Calculated properties

compound; symmetry; method; result
PbC4O4; P4/mmm; r2SCAN meta-GGA; "unit cell volume (Z = 1) 127.3 Å³; volume per atom 14.14 Å³"
BaCaFeF7; P21/c; r2SCAN+U; unit cell volume (40 atoms) 571.2 Å³
CsBeAs; P4/nmm; r2SCAN+rVV10; "unit cell volume 148.3 Å³; number of atoms in the cell 6"
K3SbS4; I-43m; HSE06 hybrid DFT; "unit cell volume 477.8 Å³; number of atoms in the cell 16; volume per atom 29.86 Å³"
MgSnO3; Cmcm; HSE06 hybrid DFT; "unit cell volume 215.7 Å³; number of atoms in the cell 20"
PtSi; C2/m; N12; "unit cell volume 243.8 Å³; number of formula units Z 8"
KLaSiO4; Pnma; r2SCAN meta-GGA; "unit cell volume (28 atoms) 451.4 Å³; volume per atom 16.12 Å³"
TaMoS4; Cm; r2SCAN meta-GGA; "unit cell volume 234.6 Å³; number of atoms in the cell 12; volume per atom 19.55 Å³"
Re3Ga; Fm-3m; PET-OMat-S (machine-learned potential); unit cell volume (16 atoms) 239.0 Å³
AlIn3C2O2; P3m1; SevenNet-0 (machine-learned potential); "unit cell volume 126.3 Å³; number of atoms in the cell 8"
HfZrTi2N4; R3m; DFT (PBEsol); unit cell volume (hexagonal axes, 24 atoms) 251.1 Å³
SrCuP; P6_3/mmc; r2SCAN meta-GGA; "unit cell volume 124.2 Å³; number of formula units Z 2"
Nb2Zn; I4/mcm; BEEF-vdW; unit cell volume (12 atoms) 204.6 Å³
PdAlSn; F-43m; rev-vdW-DF2; unit cell volume (Z = 4) 237.4 Å³
Mg3Sn2O7; Cmc2_1; r2SCAN meta-GGA; "unit cell volume (48 atoms) 529.4 Å³; volume per atom 11.03 Å³"
WC-type NbN; -; rev-vdW-DF2; "unit cell volume (Z = 1) 21.99 Å³; volume per atom 10.99 Å³"